Calculated properties

Within r²SCAN+SOC, Sc3Sb2 (R-3m) is found to have a density of electronic states g(E) within roughly 0.2 eV on either side of the Fermi level of 0.933 states/eV per atom.
Within r2SCAN meta-GGA, BiTaO4(100) (Pnc2, orthorhombic) (terminated by a half-occupied layer of Bi over O, from the bulk band edges) is found to have a surface ionization potential (IP) of 5.21 eV.
NiPdF5 (P-1, triclinic) was studied in r²SCAN+U, where its elastic constant C11 equals 66.8 GPa, its elastic constant C12 equals 27.2 GPa, its elastic constant C13 equals 44.1 GPa, its elastic constant C22 equals 73.8 GPa, its elastic constant C23 equals 32.3 GPa and its elastic constant C33 equals 90.4 GPa.
Within rev-vdW-DF2, GaSi2HS (P3m1, trigonal) is found to have an E_form of -0.24 eV per atom.
MnCoNi2 (P4/mmm, tetragonal) was studied in r2SCAN meta-GGA, where its Mn-3d N(EF) per eV per Mn atom equals 0.21, its Co-3d N(EF) per eV per Co atom equals 0.58 and its Ni-3d N(EF) per eV per Ni atom equals 0.40.
Within r²SCAN+SOC, Sr5OSe4 (I4, tetragonal) is found to have a spin-orbit splitting energy Δ0 of the valence band of 0.36 eV, a valence-band spin splitting Δv of 0.00 meV and a SOC-induced conduction-band spin splitting of 0.00 meV.
Within r²SCAN with HSE06 band edges, the magnesium vacancy (V(Mg)) in orthorhombic MgGeN2 (Pna21, orthorhombic) is found to have a no-phonon line energy for electron trapping by the defect in charge state -1 of 2.07 eV, an E_rel (e⁻ capture at q = -1) of 0.65 eV, a mean phonon energy of the q → q − 1 electron-capture transition with q = -1 of 64 meV, a lower-bound Huang-Rhys factor for capture of an electron by the defect with charge -1 of 10.2, a classical nonradiative multiphonon (NMP) barrier for electron capture in charge state -1 of 0.78 eV and an emission peak energy for radiative electron capture in charge state -1 of 1.42 eV.
Within HSE06 hybrid DFT, Cs2Pa3UO12 (R-3m, rhombohedral) is found to have a computed Eg (one spin channel) of 4.09 eV.
Ca8GaGe2 (C2/m) was studied in r2SCAN meta-GGA, where its Js equals 0.023 T and its electron spin polarisation at εF equals 57 %.
Within HSE06+SOC, p-type transport in SrPtO3 (Cmcm, orthorhombic) is found to have a thermopower at 900 K for a doping level of 1e+18 cm⁻³ of 839 μV/K, a thermopower at 900 K for a doping level of 1e+19 cm⁻³ of 641 μV/K, a thermopower at 900 K for a doping level of 1e+20 cm⁻³ of 442 μV/K and a thermopower at 900 K for a doping level of 1e+21 cm⁻³ of 242 μV/K.
Within r²SCAN+U, LiMnVO4 (Cmcm, orthorhombic) (absolute temperature 300 K) is found to have a lattice thermal conductivity (kL) of 6.2 W/m·K, an isotopically pure κph of 6.2 W/m·K, a lattice thermal conductivity at a grain size of 100 nm of 4.6 W/m·K, a lattice thermal diffusivity (D_lat) of 2.2 mm²/s, a volumetric heat capacity at constant volume of 2.75 MJ/(m³ K) and an anharmonic linewidth/frequency (heat-capacity-weighted, %) of 4.2.
Within r²SCAN+rVV10, K3Br2Cl (P-3m1, trigonal) is found to have an E_form of -2.08 eV per atom.